Simulation summary

- YScPt6 (space group P4/mmm): DFT-r2SCAN DOS at the Fermi level 0.73 per eV per atom
- Ag2LiCl6 (space group P21/c): r²SCAN+rVV10 DOS at the Fermi level 0.49 per eV per atom
- Mg3PtIn (space group C2/m): DFT-r2SCAN DOS at the Fermi level 0.23 per eV per atom
- Pt2Sr3Sb3 (space group Cmcm): r²SCAN+rVV10 DOS at the Fermi level 0.28 per eV per atom
- BiCaBa2O6 (space group R-3): DFT-r2SCAN DOS at the Fermi level 0.60 per eV per atom
- ScRuIr2B (space group P4/mmm): DFT-r2SCAN DOS at the Fermi level 0.27 per eV per atom
- MnCu2KCl6 (space group C2/c): r²SCAN+U+rVV10 DOS at the Fermi level 0.68 per eV per atom
- TiNiH3 (space group Cmcm): DFT-r2SCAN DOS at the Fermi level 0.32 per eV per atom
- Pd6Ni2V (space group C2/m): DFT-r2SCAN DOS at the Fermi level 0.93 per eV per atom
- In2Pd2La (space group I4/mmm): DFT-r2SCAN DOS at the Fermi level 0.67 per eV per atom
- Sn3Au4MgSr2 (space group P-4m2): DFT-r2SCAN DOS at the Fermi level 0.42 per eV per atom
- GaNiBa (space group C2/m): r²SCAN+rVV10 DOS at the Fermi level 0.45 per eV per atom
- ZrCo4Cu3O12 (space group Immm): r²SCAN+U DOS at the Fermi level 0.075 per eV per atom
- In3La (space group P63/mmc): DFT-r2SCAN DOS at the Fermi level 0.35 per eV per atom
- SnRu2Si (space group P4/mmm): DFT-r2SCAN DOS at the Fermi level 0.28 per eV per atom
- Ga4Zn4Mg (space group I4/mmm): DFT-r2SCAN DOS at the Fermi level 0.31 per eV per atom